{"compound": "Sn6Si3Ge", "space_group": "R3m", "system": "-1% uniaxial strain along [11-20]", "method": "DFT-r2SCAN", "volume per atom [Å³ per atom]": 28.9}
{"compound": "monoclinic Pm2O3", "space_group": "No. 12", "method": "DFT-r2SCAN", "mass per unit volume [g/cm³]": 7.34, "energy relative to the most stable decomposition products [meV per atom]": 11, "expt.": "density = 7.48 g/cm³ (B-form (monoclinic))"}
{"compound": "orthorhombic Mg2CdS3", "space_group": "No. 43", "system": "magnesium-on-cadmium antisite defect (Mg_{Cd}), in the growth limit that most favours this defect", "method": "r2SCAN with HSE06 band edges", "ΔEf(q = +2) with the Fermi energy at the VBM [eV]": 0.12, "ΔEf(q = +1) with the Fermi energy at the VBM [eV]": -0.04, "ΔEf(q = 0) with the Fermi energy at the VBM [eV]": 0.03}
{"compound": "monoclinic La6Bi2SbSe3", "space_group": "No. 12", "method": "r2SCAN+rVV10", "La-5d N(EF) per eV per La atom": 0.66, "La-4f N(EF) per eV per La atom": 0.13, "Bi-6s N(EF) per eV per Bi atom": 0.002, "Bi-6p N(EF) per eV per Bi atom": 0.12, "Sb-5s N(EF) per eV per Sb atom": 0.002, "Sb-5p N(EF) per eV per Sb atom": 0.097}
{"compound": "r-BN", "space_group": "R3m", "system": "at 1.5 GPa", "method": "HSE06+BSE", "ground-state direct-exciton binding energy [eV]": 0.801, "lowest dipole-allowed exciton energy [eV]": 5.245, "index of refraction at 589 nm (excitons included)": 2.222, "expt.": "BN (4-coordinated) at ambient pressure: refractive index = 2.117 (at 589 nm); BN (hexagonal, P63/mmc) at ambient pressure: exciton binding energy = 130 meV"}
{"compound": "tetragonal La2Pd3ZnSb4", "space_group": "No. 115", "method": "DFT-r2SCAN", "volume per atom [Å³ per atom]": 23.1}
{"compound": "cubic GdB6", "space_group": "No. 221", "method": "r2SCANh", "K0 [GPa]": 183, "expt.": "bulk modulus = 190 GPa (single crystal, 298 K, X-ray compression)"}
{"compound": "attakolite (CaMnAl4SiO3(PO4)3(OH)5)", "method": "r2SCAN+U", "K0 [GPa]": 110}
{"compound": "tetragonal Mn2CuGe", "space_group": "No. 123", "method": "DFT-PBEsol", "K0 [GPa]": 171}
{"compound": "51SiO2–49CaO glass (mol%)", "method": "r2SCAN+rVV10", "remark": "a learned potential made the glass", "phonon heat capacity Cv(100 K) in the harmonic approximation [J g⁻¹ K⁻¹]": 0.294, "phonon heat capacity Cv(150 K) in the harmonic approximation [J g⁻¹ K⁻¹]": 0.449, "phonon heat capacity Cv(200 K) in the harmonic approximation [J g⁻¹ K⁻¹]": 0.567, "phonon heat capacity Cv(250 K) in the harmonic approximation [J g⁻¹ K⁻¹]": 0.659, "phonon heat capacity Cv(300 K) in the harmonic approximation [J g⁻¹ K⁻¹]": 0.731, "phonon heat capacity Cv(400 K) in the harmonic approximation [J g⁻¹ K⁻¹]": 0.836}
{"compound": "Ag6Au3In2", "space_group": "C2/m", "method": "DFT-r2SCAN", "ħω_p (intraband, unscreened) [eV]": 7.51, "minimum unscreened plasma energy over polarizations [eV]": 6.96, "−ε1/ε2 at 633 nm": 2.5, "solar absorptance at zero transmittance [%]": 17, "T_lum (film thickness 10 nm) [%]": 40, "width of the photon-energy range with hyperbolic dispersion [eV]": 0.00}
{"compound": "orthorhombic ZnCrTiS4", "space_group": "No. 74", "system": "absolute temperature 300 K", "method": "DFT-r2SCAN", "100 × F_cubic/F_harmonic at classical thermal displacements": 19, "four-phonon scattering as a percentage of all scattering of heat-carrying phonons": 7, "wave-like tunneling share of κL in percent": 2}